HSE06 + SOC run on C (space group R-3m), electrons finished: Seebeck coefficient at 600 K and a carrier concentration of 1e+18 cm⁻³ = -5 μV/K, Seebeck coefficient at 600 K and a carrier concentration of 1e+19 cm⁻³ = -12 μV/K, Seebeck coefficient at 600 K and a carrier concentration of 1e+20 cm⁻³ = -53 μV/K
r²SCAN run on Y2PtAl6Si4 (space group R-3m) finished: bulk modulus K = 92 GPa
r2SCAN+U run on Co2Fe3P6TeO24 (space group P1) finished: stiffness matrix element C45 = -2.3 GPa, stiffness matrix element C46 = 1.5 GPa, stiffness matrix element C56 = 6.1 GPa
r²SCAN run on Co47BeSi23B (space group Pm) finished: formation enthalpy = -0.30 eV atom⁻¹
r²SCAN run on (411) Pr3Cu4Si4 surface (space group Immm) finished: work function φ = 3.63 eV
PET-MAD-S 1.6 (machine-learned potential) run on TiHg (space group P4/nmm) (remark: without LO-TO splitting) finished: highest-frequency Γ mode without LO–TO splitting = 292 1/cm
r2SCAN + SOC run on TiNi12Zn3 (space group P4/mmm) finished: Ti orbital magnetic moment (spin quantization axis along c) = -0.003 μB, Ti orbital moment for magnetization along the a axis = -0.003 μB
r²SCAN run on Tl4CaPu3O12 (space group Im-3m) finished: electron effective mass = 3.30 m_e
r²SCAN run on La2Zn (space group Pnma) finished: electric field gradient Vzz at Zn = 1.57 ×10²¹ V/m², asymmetry parameter of the electric field gradient at Zn = 0.05, Zn quadrupolar coupling magnitude = 4.63 MHz, highest Zn NQR frequency = 1.39 MHz
r²SCAN run on Mg2ScSbO6 (space group R3) finished: shear modulus μ = 98.7 GPa, modulus of elasticity in tension = 248 GPa, Poisson coefficient = 0.26, theoretical density = 4.71 g cm⁻³, bulk modulus B = 172 GPa, universal elastic anisotropy index = 0.03
r2SCAN+U run on CuMnIrO6 (space group C2/c) finished: net spin moment = 0.00 Bohr magnetons per atom
r2SCAN+rVV10 run on Pmmn Ag3Sn(100) on Fm-3m YB12(111) finished: shortest nearest-neighbor distance across the interface = 2.51 Å
r2SCAN with HSE06's shift run on amorphous Zn79Hf21 oxide (remark: a learned potential made the glass) finished: refractive index n at λ = 633 nm = 2.034
r²SCAN run on CaAgSb (space group P63mc) finished: NLO coefficient d_powder = 69.0 pm/V, maximum second-order NLO coefficient d for co-polarized fundamental and SH waves = 117 pm/V, Miller coefficient = 0.034 pm/V
r²SCAN run on Mg(NO3)2 (space group Pa-3) finished: N quadrupolar coupling magnitude = 0.374 MHz, highest N NQR frequency = 0.280 MHz, electric field gradient Vzz at O = 21.8 ×10²¹ V/m², asymmetry parameter of the electric field gradient at O = 0.73, O quadrupolar coupling magnitude = 13.5 MHz, highest O NQR frequency = 3.72 MHz
r2SCAN+rVV10 run on C4H5CdN3O6 (space group P21/c) finished: average partial charge on cadmium by Bader partitioning = 1.43 e, average partial charge on carbon by Bader partitioning = 1.45 e, average partial charge on oxygen by Bader partitioning = -1.25 e, average partial charge on nitrogen by Bader partitioning = -0.95 e, average partial charge on hydrogen by Bader partitioning = 0.63 e